Calculated properties

## Co2HfNb4Se12 (C2/m)
r²SCAN+rVV10 results
distance to the convex hull: 114 meV/atom
cohesive energy: 4.86 eV atom⁻¹
D(E_F): 0.16 per eV per atom
Sommerfeld constant without mass enhancement: 7.2 mJ/(mol K²)
density: 6.44 g/cm3
E_form (SOC): -0.852 eV atom⁻¹

## PdPtAg4 (Pmmm)
DFT (r2SCAN) results
distance to the convex hull: 35 meV/atom
cohesive energy: 3.59 eV atom⁻¹
D(E_F): 0.27 per eV per atom
Sommerfeld constant without mass enhancement: 3.84 mJ/(mol K²)
density: 12.35 g/cm3
E_form (SOC): -0.032 eV atom⁻¹

## Cu2MgMnS4 (I-42m)
DFT (r2SCAN) results
lattice vibrational entropy at 50 K: 27.2 J/(mol K)
lattice vibrational entropy at 100 K: 79.2 J/(mol K)
lattice vibrational entropy at 200 K: 172.0 J/(mol K)
lattice vibrational entropy at 298 K: 240.8 J/(mol K)
lattice vibrational entropy at 600 K: 372.8 J/(mol K)
lattice vibrational entropy at 1000 K: 472.8 J/(mol K)

## Co4PdNi (Cm)
PBEsol+DMFT results
linear specific heat coefficient γ: 115.32 mJ/(mol K²)

## Ti6Pd5Zn (Cmmm)
DFT (r2SCAN) results
distance to the convex hull: 47 meV/atom
cohesive energy: 4.66 eV atom⁻¹
D(E_F): 0.84 per eV per atom
Sommerfeld constant without mass enhancement: 23.6 mJ/(mol K²)
density: 7.93 g/cm3

## Co2VGa (P4/mmm)
DFT (r2SCAN) results
distance to the convex hull: 93 meV/atom
cohesive energy: 4.47 eV atom⁻¹
D(E_F): 0.48 per eV per atom
Sommerfeld constant without mass enhancement: 4.52 mJ/(mol K²)
density: 8.35 g/cm3

## ordered In0.5Al0.5Bi (I-42d)
r²SCAN+rVV10, harmonic results
upper edge divided by lower edge of the lowest-frequency gap in the r2SCAN phonon spectrum (set to 1 without a gap): 1.28
r2SCAN ZPE: 24.5 meV/atom
DFT (r2SCAN) vibrational entropy at T = 298 K: 88.4 J/(mol K)

## TiPtAl2 (P4/mmm)
PBEsol+DMFT results
linear specific heat coefficient γ: 3.500 mJ/(mol K²)

## VS (Cmcm)
PBEsol+DMFT results
linear specific heat coefficient γ: 5.902 mJ/(mol K²)

## Dy4MgCo (F-43m)
PBEsol+DMFT at 600 K with a fixed double counting results
remark: 4f levels left out
percentage of magnetic-ion-derived states at the poorer edge of the DMFT gap E_g, reported as 0 if E_g is zero or set by a wide band: 0.00 %
electronic heat capacity coefficient by DMFT: 16.56 mJ/(mol K²)

## MnScO3 (P21/c)
r²SCAN+U results
heat capacity C_v at 50 K: 9.5 J/(mol K)
heat capacity C_v at 100 K: 33.0 J/(mol K)
heat capacity C_v at 200 K: 73.5 J/(mol K)
heat capacity C_v at 298 K: 95.0 J/(mol K)
heat capacity C_v at 600 K: 116.0 J/(mol K)
heat capacity C_v at 1000 K: 121.5 J/(mol K)

## ZnGa26N27 (F-43m), element: N
r²SCAN, harmonic, at constant volume results
harmonic vibrational heat capacity at 298 K calculated with r2SCAN: 950 J/(mol K)